Simulation summary

When Cr5NiTe8 (space group P2/m) (-1.5% biaxial strain in the (001) plane) is calculated with HSE06 (remark: doubtful), the calculated E_gap is 0.00 eV. When InTi4Te8 (space group R3m) is calculated with HSE06, the calculated E_gap is 0.66 eV. When Y₂Rh₅As₂ (space group P4/mmm) is calculated with r²SCAN, the calculated E_gap is 0.00 eV. We ran HSE06 on RbK₃Ta₄O₁₂ (space group Im-3m) and found that its calculated E_gap is 3.66 eV. When Cd3SnS2Te2 (space group P3m1) (at 6 GPa) is calculated with HSE06, the calculated E_gap is 0.72 eV. When a (100) slab of Pb₂CdSeTe₂ (space group C2/m) (13.0 Å film) is calculated with HISS, the calculated E_gap is 1.58 eV. We ran r2SCAN+D3(BJ) on NbRe₃Se₆Te₂ (space group P3m1) and found that its calculated E_gap is 0.00 eV. When Al₂S₂Se (space group Imm2) (on the lattice of Ga2S2Se) is calculated with HSE06, the calculated E_gap is 2.18 eV. When Tl₂Co₃Cl₈ (space group C2/m) is calculated with r2SCAN+U+rVV10, the calculated E_gap is 2.80 eV. When a (101) slab of Ir₅InAl₄ (space group P4/mmm) (8.8 Å film) is calculated with HSE06, the calculated E_gap is 0.00 eV. We ran r²SCAN on WRe₄Al (space group F-43m) and found that its calculated E_gap is 0.00 eV. When Y₂TeSe (space group P6₃/mmc) is calculated with r2SCAN+rVV10, the calculated E_gap is 0.00 eV.